Simulation summary

At the HSEsol level, Al1 Cr1 Cu2 O4 (C2/m) shows a net magnetic moment of 0.00 μB/formula unit. According to r²SCAN, CsCl-type LuRh has a magnetic moment of 0.00 μB per formula unit. According to r²SCAN, Cu1 Fe1 Pt2 (P4/mmm) (remark: other calculations of this phase find no net moment) has a net moment of 3.81 μB/formula unit. According to r²SCAN, Al5 Os8 Re2 Ta5 (P4/mmm) has a magnetic moment per formula unit of 0.00 μB. According to r²SCANh, Li1 Na3 O6 Sn2 (C2/m) has a net magnetic moment of 0.00 μB/formula unit. At the r²SCAN level, K1 Mn1 O7 Ta2 (Pmc2₁) (remark: another spin order may be lower) shows a net magnetic moment of 3.99 μB/formula unit. At the r²SCAN level, Al2 O9 Sn1 Sr3 (P3̄m1) shows a magnetic moment per formula unit of 2.00 μB. At the r²SCAN level, silver iodide (Fm3̄m) shows a magnetic moment of 0.00 μB per formula unit. According to r²SCAN+rVV10, NeHg2SbF6 (P-1) has a total magnetic moment of 0.00 μB/formula unit. At the GGA-PBE level, As3 Ce1 Rh5 (Cmcm) shows a total spin moment per formula unit of 0.00 μB. According to vdW-DF3-opt2, Se3 Te2 Y4 (P3̄m1) has a total magnetic moment per formula unit of 0.00 μB. At the HSE level, As1 In4 P3 (P4̄3m) shows a total magnetic moment per formula unit of 0.00 Bohr magnetons. At the GGA-PBEsol level, Sr2RuCuO6 (I4/m) (remark: other calculations of this phase find no net moment) shows a magnetic moment of 2.12 μB/formula unit. At the r²SCAN+rVV10 level, Br6 Ce2 Li1 (C2/m) shows a total magnetic moment of 3.00 μB per formula unit. According to r²SCAN, Au4 Pd1 (I4/m) has a net magnetic moment of 0.00 μB per formula unit. According to r²SCAN, ZnTa2O6 (P21/c) has a net magnetic moment of 0.00 μB per formula unit. At the BEEF-vdW level, MgCe (Pm-3m) (remark: doubtful; other calculations of this phase find no net moment) shows a net magnetic moment of 0.84 μB/formula unit. At the r²SCAN level, Ca1 N2 Ti1 (P4/nmm) shows a magnetic moment of 0.00 μB per formula unit. According to r²SCAN+rVV10, Ce1 Cs3 Se6 Th2 (C2/m) has a total magnetic moment of 1.72 μB per formula unit. According to GGA-PBEsol, Co2 Cu2 Fe3 (C2/m) (remark: another spin order may be lower) has a net magnetic moment of 10.45 μB/formula unit. According to GGA-PBE, Fe3C2Ge (P63/mmc) (remark: another spin order may be lower) has a magnetic moment per formula unit of 1.85 μB. At the r²SCAN level, NiGaSi (Pnma) shows a magnetic moment per formula unit of 0.00 μB. At the GGA-PBEsol level, C2 Na5 Ni1 S1 (P4/mmm) (remark: another spin order may be lower) shows a net magnetic moment of 1.00 μB/formula unit. According to r²SCAN+rVV10, tin monosulfide (F4̄3m) has a net magnetic moment of 0.00 μB/formula unit.